Compound; Symmetry; Theory; Result
Ag3Au6Ge; P2_1/m; r²SCAN; "electrons per atom (filled shells, Ag 4d) 9.9; band centre from the Fermi level (filled shells, Ag 4d) -4.60 eV; electrons per atom (filled shells, Au 5d) 9.8; band centre from the Fermi level (filled shells, Au 5d) -4.36 eV; electrons per atom (filled shells, Ge 4s) 1.8; band centre from the Fermi level (filled shells, Ge 4s) -8.00 eV"
SrAlSn3; C2/m; r²SCAN; "electrons per atom (filled shells, Al 3p) 2.2; band centre from the Fermi level (filled shells, Al 3p) -3.18 eV; electrons per atom (filled shells, Sn 5s) 1.6; band centre from the Fermi level (filled shells, Sn 5s) -7.02 eV; electrons per atom (filled shells, Sn 5p) 2.7; band centre from the Fermi level (filled shells, Sn 5p) -2.78 eV"
ZrMnFe; Imma; r²SCAN; "electrons per atom (filled shells, Zr 4d) 3.2; band centre from the Fermi level (filled shells, Zr 4d) -1.85 eV; electrons per atom (filled shells, Mn 3d) 5.8; band centre from the Fermi level (filled shells, Mn 3d) -1.86 eV; electrons per atom (filled shells, Fe 3d) 6.8; band centre from the Fermi level (filled shells, Fe 3d) -1.93 eV"
La2Pt4Si3Sb; P-4m2; r²SCAN; "electrons per atom (filled shells, Si 3p) 2.8; band centre from the Fermi level (filled shells, Si 3p) -3.90 eV; electrons per atom (filled shells, Sb 5s) 1.5; band centre from the Fermi level (filled shells, Sb 5s) -10.48 eV; electrons per atom (filled shells, Sb 5p) 3.2; band centre from the Fermi level (filled shells, Sb 5p) -4.63 eV"
CeIrI; P-3m1; r²SCAN+rVV10; "electrons per atom (filled shells, Ce 5d) 1.9; band centre from the Fermi level (filled shells, Ce 5d) -3.27 eV; electrons per atom (filled shells, Ce 4f) 1.2; band centre from the Fermi level (filled shells, Ce 4f) -0.37 eV; electrons per atom (filled shells, Ir 5d) 8.0; band centre from the Fermi level (filled shells, Ir 5d) -3.00 eV"
WMn5; F-43m; r²SCAN; "electrons per atom (filled shells, W 5d) 5.2; band centre from the Fermi level (filled shells, W 5d) -2.58 eV; electrons per atom (filled shells, Mn 3d) 5.8; band centre from the Fermi level (filled shells, Mn 3d) -2.54 eV"
potassium metatitanate (K2TiO3); Cmcm; r²SCAN; "electrons per atom (filled shells, K 3p) 6.0; band centre from the valence band top (filled shells, K 3p) -12.16 eV; electrons per atom (filled shells, Ti 3d) 2.1; band centre from the valence band top (filled shells, Ti 3d) -2.29 eV; electrons per atom (filled shells, O 2p) 5.0; band centre from the valence band top (filled shells, O 2p) -1.52 eV"
BaInOsO6; P312; r²SCAN; "electrons per atom (filled shells, Ba 5p) 5.9; band centre from the valence band top (filled shells, Ba 5p) -11.81 eV; electrons per atom (filled shells, In 5s) 0.5; band centre from the valence band top (filled shells, In 5s) -5.72 eV; electrons per atom (filled shells, In 5p) 0.6; band centre from the valence band top (filled shells, In 5p) -4.68 eV"
Ru3Pt2; C2/m; r²SCAN; "electrons per atom (filled shells, Ru 4d) 7.2; band centre from the Fermi level (filled shells, Ru 4d) -3.05 eV; electrons per atom (filled shells, Pt 5d) 8.8; band centre from the Fermi level (filled shells, Pt 5d) -4.28 eV"
PdPt6Cu; Fm-3m; r²SCAN; "electrons per atom (filled shells, Pd 4d) 9.2; band centre from the Fermi level (filled shells, Pd 4d) -3.03 eV; electrons per atom (filled shells, Pt 5d) 9.0; band centre from the Fermi level (filled shells, Pt 5d) -3.37 eV; electrons per atom (filled shells, Cu 3d) 9.8; band centre from the Fermi level (filled shells, Cu 3d) -1.97 eV"
Sc3IrGa5; Amm2; r²SCAN; "electrons per atom (filled shells, Sc 3d) 1.8; band centre from the Fermi level (filled shells, Sc 3d) -1.88 eV; electrons per atom (filled shells, Ir 5d) 8.1; band centre from the Fermi level (filled shells, Ir 5d) -3.00 eV; electrons per atom (filled shells, Ga 4s) 1.0; band centre from the Fermi level (filled shells, Ga 4s) -7.11 eV"
CaCu2F8; I422; r²SCAN; "electrons per atom (filled shells, Cu 3d) 8.8; band centre from the valence band top (filled shells, Cu 3d) -2.08 eV; electrons per atom (filled shells, F 2p) 5.6; band centre from the valence band top (filled shells, F 2p) -2.09 eV"
Mo2Ir3Zn; P4/mmm; r²SCAN; "electrons per atom (filled shells, Mo 4d) 5.1; band centre from the Fermi level (filled shells, Mo 4d) -3.05 eV; electrons per atom (filled shells, Ir 5d) 8.0; band centre from the Fermi level (filled shells, Ir 5d) -3.24 eV; electrons per atom (filled shells, Zn 3d) 9.9; band centre from the Fermi level (filled shells, Zn 3d) -7.21 eV"
clinocervantite (antimony dioxide); -; r²SCAN; "electrons per atom (filled shells, Sb 5s) 1.1; band centre from the valence band top (filled shells, Sb 5s) -6.77 eV; electrons per atom (filled shells, Sb 5p) 1.3; band centre from the valence band top (filled shells, Sb 5p) -4.43 eV; electrons per atom (filled shells, O 2p) 5.1; band centre from the valence band top (filled shells, O 2p) -3.03 eV"
ordered In1.5Ga1.5Sn4; Immm; r²SCAN; "electrons per atom (filled shells, Ga 4p) 1.9; band centre from the Fermi level (filled shells, Ga 4p) -4.38 eV; electrons per atom (filled shells, Sn 5s) 1.6; band centre from the Fermi level (filled shells, Sn 5s) -6.64 eV; electrons per atom (filled shells, Sn 5p) 2.3; band centre from the Fermi level (filled shells, Sn 5p) -3.16 eV"
C22H22Cl2CuN2O8S2; P-1; r²SCAN+rVV10; "electrons per atom (filled shells, N 2p) 3.6; band centre from the valence band top (filled shells, N 2p) -5.32 eV; electrons per atom (filled shells, H 1s) 0.7; band centre from the valence band top (filled shells, H 1s) -5.73 eV; electrons per atom (filled shells, Cu 3d) 9.4; band centre from the valence band top (filled shells, Cu 3d) -2.24 eV"
Y3Co6Ge5; Pmmn; r²SCAN; "electrons per atom (filled shells, Y 4d) 2.2; band centre from the Fermi level (filled shells, Y 4d) -2.76 eV; electrons per atom (filled shells, Co 3d) 7.9; band centre from the Fermi level (filled shells, Co 3d) -2.11 eV; electrons per atom (filled shells, Ge 4s) 1.4; band centre from the Fermi level (filled shells, Ge 4s) -9.22 eV"
LaPaSe4; P4/mmm; r²SCAN+rVV10; "electrons per atom (filled shells, La 5d) 1.8; electrons per atom (filled shells, La 4f) 0.2; band centre from the valence band top (filled shells, La 4f) -1.70 eV; electrons per atom (filled shells, Pa 6d) 2.6; electrons per atom (filled shells, Pa 5f) 1.7; band centre from the valence band top (filled shells, Pa 5f) -1.95 eV"
Pa2NpO6; P-3m1; r²SCAN+U; "electrons per atom (filled shells, Pa 6d) 1.4; band centre from the Fermi level (filled shells, Pa 6d) -6.74 eV; electrons per atom (filled shells, Pa 5f) 1.6; band centre from the Fermi level (filled shells, Pa 5f) -3.75 eV; electrons per atom (filled shells, Np 6d) 1.1; band centre from the Fermi level (filled shells, Np 6d) -6.00 eV"
LiMo2O3(PO4)2; P21/m; r²SCAN+U; "electrons per atom (filled shells, Mo 4d) 3.4; band centre from the valence band top (filled shells, Mo 4d) -5.09 eV; electrons per atom (filled shells, P 3p) 1.0; band centre from the valence band top (filled shells, P 3p) -6.23 eV; electrons per atom (filled shells, O 2p) 4.9; band centre from the valence band top (filled shells, O 2p) -3.93 eV"
CaHfZr2N4; Imma; r²SCAN; "electrons per atom (filled shells, Hf 5d) 2.3; band centre from the Fermi level (filled shells, Hf 5d) -4.38 eV; electrons per atom (filled shells, Zr 4d) 2.3; band centre from the Fermi level (filled shells, Zr 4d) -4.25 eV; electrons per atom (filled shells, N 2p) 4.3; band centre from the Fermi level (filled shells, N 2p) -4.63 eV"
YCoGa5; P4/mmm; r²SCAN; "electrons per atom (filled shells, Ga 4p) 2.0; band centre from the Fermi level (filled shells, Ga 4p) -3.68 eV"
Sc3Ni3In; Cmcm; r²SCAN; "electrons per atom (filled shells, In 5p) 2.8; band centre from the Fermi level (filled shells, In 5p) -2.92 eV"
Y2Mg3Ag2; C2/m; r²SCAN; "electrons per atom (filled shells, Y 4d) 2.3; band centre from the Fermi level (filled shells, Y 4d) -1.59 eV; electrons per atom (filled shells, Ag 4d) 9.8; band centre from the Fermi level (filled shells, Ag 4d) -5.51 eV"